First-principles data

DFT-LDA run on cubic cesium hafnium bromide (111) surface, slab thickness = 18.7 Å finished: surface electron affinity = 3.19 eV
BEEF-vdW run on iron bismuth fluoride (FeBi2F8) (space group C2/m, monoclinic), (110) slab, slab thickness = 11.5 Å (remark: doubtful: it includes the strain energy of another functional's geometry) finished: surface energy = 0.52 J/m²
r²SCAN run on yttrium germanide (Y3Ge7) (space group Cmmm, orthorhombic) finished: elastic constant (C44) = 43.4 GPa, elastic constant (C55) = 62.5 GPa, elastic constant (C66) = 46.6 GPa
r²SCAN run on BaGeSi3O9 (space group P-6c2, hexagonal), T = 300 K finished: median speed (heat carriers along the best direction) = 2.2 km/s, median lifetime (heat carriers along the best direction) = 3.3 ps
r²SCAN run on scandium rhodium phosphide (Sc3Rh7P4) (space group C2/m, monoclinic) finished: volume = 14.6 Å³ per atom
WC run on ordered Ba0.25Sr0.75Po (space group Pm-3m, cubic) finished: hole mass (harmonic mean over directions) = 0.248 m_e
r²SCAN run on silver rhodium fluoride (Ag2RhF8) (space group C2/m, monoclinic) finished: largest spin moment within a sphere = 0.68 μB
HSE06 with spin–orbit coupling run on wurtzite cadmium telluride finished: undoped conductivity over relaxation time (900 K) = 0.0011 ×10¹⁸ per Ω m s
HSE06 with spin–orbit coupling run on magnesium beryllium selenide (MgBeSe2) (space group I-42d, tetragonal), electrons in the conduction band finished: Seebeck coefficient at 600 K (doping 1e+18 per cm³) = -461 μV/K, Seebeck coefficient at 600 K (doping 1e+19 per cm³) = -267 μV/K, Seebeck coefficient at 600 K (doping 1e+20 per cm³) = -108 μV/K
GW (G₀W₀@r²SCAN) run on CuAg3Mo2Te8 (space group F222), +1% biaxial strain in the (010) plane finished: theoretical smallest direct gap = 0.953 eV
PBE0, of the electrons alone, at long wavelengths run on barium bismuth oxide (BaBi2O6) (space group P-31m, trigonal) finished: birefringence = 0.257, refractive index = 1.912
r²SCAN with HSE06 band edges run on strontium indium tantalum oxide (Sr2InTaO6) (space group P21/c, monoclinic), tantalum-on-indium antisite defect (remark: further charges may be stable) finished: transition level above valence band (+2/+1) = 4.79 eV, transition level below conduction band (+2/+1) = 1.05 eV, transition level above valence band (+1/0) = 4.95 eV, transition level below conduction band (+1/0) = 0.90 eV, transition level above valence band (0/-1) = 5.15 eV, transition level below conduction band (0/-1) = 0.70 eV
r²SCAN run on cesium dinitramide (CsN3O4) (space group Pca21, orthorhombic) finished: electron density of states mass = 22 m_e, effective density of conduction states at 300 K = 2.6e+21 per cm³, distance to the next conduction band = 0.00 eV, hole mass = 36 m_e, hole density of states mass = 19 m_e, effective density of valence states at 300 K = 2e+21 per cm³
r²SCAN run on barium technetium fluoride (Ba2TcF8) (space group C2/m, monoclinic) finished: Curie Weiss temperature = -0.96 K
r²SCAN run on Tb3WO6(BO3) (space group P63, hexagonal), (10-10) slab, top layer O, then O and O (remark: 4f levels left out) finished: filled surface states above valence top = 1.16 eV, tensile surface stress averaged over directions = -0.2 N/m
r²SCAN run on intermetallic WRuIr2 (space group Cmcm, orthorhombic) finished: bulk modulus = 371 GPa
r²SCAN run on amorphous AlN, Ti on Al's site, mean over sites, Fermi level at the valence band's top, against ω-Ti and fcc Al (remark: the same calculation in HSE06 failed its lab check in oxides; a learned potential made the glass) finished: formation energy (charge +1) = -1.20 eV, formation energy (charge 0) = 0.95 eV, formation energy (charge -1) = 3.52 eV
r²SCAN run on titanium tantalum nitride (Ti3TaN) (space group C2/m, monoclinic) finished: shear modulus = 66.9 GPa, Young's modulus = 178 GPa, Poisson ratio = 0.33, density = 7.66 g/cm³, hydrostatic bulk modulus = 171 GPa, universal anisotropy index = 2.1
PBEsol+SOC run on iron cobalt silicide (Fe5Co6Si) (space group Immm, orthorhombic), (001) slab, slab thickness = 5.9 Å finished: net magnetic moment = 1.81 μB per atom
r²SCAN+rVV10 run on melt-quenched amorphous Hf24.6Lu16.4O29.5N29.5 (remark: a learned potential made the glass; this method failed its lab check; its conductivities tend to be low) finished: Allen-Feldman thermal conductivity (600 K) = 0.853 W/(m K)
HSE run on ZnHf(BO3)2 (space group R-3, rhombohedral) finished: theoretical least direct gap = 6.66 eV, theoretical band gap with spin-orbit coupling = 6.55 eV
r²SCAN+rVV10 run on barium strontium iridium silicide (BaSrIr2Si2) (space group P4mm, tetragonal) finished: elastic constant (C11) = 157 GPa, elastic constant (C12) = 48.3 GPa, elastic constant (C13) = 16.2 GPa, elastic constant (C33) = 26.6 GPa, elastic constant (C44) = 16.3 GPa, elastic constant (C66) = 80.6 GPa
HSE run on Mg2(OH)3Cl (space group Pnma, orthorhombic) finished: theoretical least direct gap = 6.84 eV, theoretical band gap with spin-orbit coupling = 6.84 eV
r²SCAN+U and HSE06 run on double perovskite Ba2MnMoO6 finished: static dielectric constant = 40.0
r²SCAN run on Zr3Zn3Ga (space group Imm2) finished: Neel temperature = 33 K, mean field temperature = 63 K, Curie Weiss temperature = -9.1 K, magnon bandwidth = 59 meV
r²SCAN run on iron nickel germanide (FeNi15Ge4) (space group P4/mmm, tetragonal) finished: net magnetic moment = 0.33 μB per atom
r²SCAN with spin–orbit coupling run on hafnium cobalt nitride (Hf3CoN) (space group Cmcm, orthorhombic) finished: orbital moments (spins along a, Co) = 0.062 μB, orbital moments (spins along b, Co) = 0.065 μB
r²SCAN run on Y6Pt2In (space group Immm) finished: states at Fermi level with spin-orbit coupling = 0.73 per eV per atom
r²SCAN shifted to the HSE06 gap run on Na2WTe4O12 (space group C2/c, monoclinic) finished: refractive index at long wavelengths = 2.09, electronic permittivity = 4.36, refractive index at 589 nm = 2.16, birefringence at long wavelengths = 0.094, birefringence at 589 nm = 0.111, Abbe number = 22
r²SCAN run on rubidium magnesium thorium selenide (Rb2MgThSe4) (space group P2/m, monoclinic) (remark: without LO-TO splitting) finished: highest zone-center phonon frequency = 220 cm⁻¹
HSE run on cubic potassium antimonide finished: theoretical band gap = 1.47 eV [lab value: band gap = 1.4 eV (cubic, p-type photocathode)]
r²SCAN run on Zn5SSe2Te2 (space group Cm), P substituting for Se (site 1 of 2), 1 in 6 finished: lattice constant a = 13.58 Å, lattice constant b = 4.034 Å, lattice constant c = 10.04 Å, mean distance from the doped site to its 4 nearest neighbours = 2.308 Å, change in volume per atom = -1.080 %